{"formula": "C17H13N3O6", "sg": "P-1", "xc": "r2SCAN+rVV10", "computed minimum direct band gap [eV]": 1.89}
{"formula": "AlMg2CuSe4", "sg": "I-42m", "xc": "r²SCAN", "electron–LO-phonon coupling constant αe": 0.435, "electron polaron stabilization energy [meV]": 18, "electron polaron effective mass [m0]": 0.20, "hole–LO-phonon Fröhlich coupling αh": 1.39, "polaronic binding energy of a hole [meV]": 57, "mean LO phonon frequency ωLO [meV]": 41}
{"formula": "Ti8Sr5Ba3O24", "sg": "P4/mmm", "case": "(110)-plane biaxial strain: -1.5%", "xc": "PET-OMat-S+D3(BJ) (machine-learned potential)", "volume [Å^3/atom]": 12.1}
{"formula": "Ti3GeC2", "sg": "P63/mmc", "xc": "r²SCAN", "total magnetic moment per atom [Bohr magnetons per atom]": 0.00}
{"formula": "Ti6Co7Al16", "sg": "Fm-3m", "case": "Ru substituting for Co (site 1 of 2), 1 in 7", "xc": "HSE06", "N(E) within ~0.4 eV of EF [states/eV per atom]": 0.313, "degree of spin polarisation around EF [%]": -9.06, "total spin moment ms of the cell [μ_B]": 7.282, "maximum site-projected spin moment [μ_B]": 1.103}
{"formula": "Fe2Na2OSe2", "sg": "I4/mmm", "case": "magnetic configuration: parallel", "xc": "LDA", "total magnetic moment per atom [Bohr magnetons per atom]": 0.72}
{"formula": "PtYbO3", "sg": "Cmcm", "xc": "r²SCAN", "density of states at the Fermi level [per eV per atom]": 1.10}
{"formula": "Na4OBr2", "sg": "I4/mmm", "xc": "r²SCAN", "K0 [GPa]": 28}